At the r2SCAN+SOC level, Co2GaGe (P4/mmm) shows a Co orbital magnetic moment (spin quantization axis along a) of 0.024 μB. According to r2SCAN+SOC, Hf4Co3Ni (R-3m) has an orbital moment per Ni atom (M ∥ c) of 0.052 μB and a Ni orbital magnetic moment (spin quantization axis along a) of 0.048 μB.